We ran PW91 on rhombohedral As and found that its unit cell volume (hexagonal axes, 6 atoms) is 137.8 Å³ and its volume per atom is 22.97 Å³.
We ran PET-OMAD-S (machine-learned potential) on tetragonal Ga1 N1 Ti3 (space group P4/mbm) and found that its unit cell volume (10 atoms) is 133.8 Å³ and its volume per atom is 13.38 Å³.
We ran MACE-MPA-0 (machine-learned potential) on tetragonal Al1 Ir2 Zn1 (space group P4/mmm) and found that its unit cell volume (4 atoms) is 55.01 Å³.
When monoclinic O6 Th1 Ti1 Zr1 (space group Cm) is calculated with r2SCAN+rVV10, the unit cell volume (Z = 2) is 246.6 Å³.
When cubic S1 Te3 Zn4 (space group P-43m) is calculated with PBE+D3(BJ), the unit cell volume is 209.1 Å³ and the number of formula units Z is 1.
We ran r²SCAN on orthorhombic P5 Sc4 Zr1 (space group Immm) and found that its unit cell volume is 373.4 Å³ and its number of formula units Z is 2.
When alpha-Ga2O3 is calculated with PET-OMAD-S (machine-learned potential), the unit cell volume (hexagonal axes) is 291.7 Å³ and the number of atoms in the cell is 30.
When orthorhombic Ga2 S3 (space group Cmc21) is calculated with r2SCAN+rVV10, the unit cell volume (Z = 4) is 400.2 Å³.
We ran r²SCAN on Au2Ga2Se3S (space group C2) and found that its unit cell volume is 383.7 Å³, its number of formula units Z is 2 and its volume per atom is 23.98 Å³.
When tetragonal Ag2 Nb1 Zr3 (space group P4/mmm) is calculated with PBEsol, the unit cell volume (6 atoms) is 117.5 Å³.
When rhombohedral Ag2 Te1 (space group R3) is calculated with PBE, the unit cell volume (hexagonal axes, 45 atoms) is 2268 Å³.
We ran r²SCAN on MgGa (space group I41/a) and found that its unit cell volume is 606.7 Å³ and its number of atoms in the cell is 32.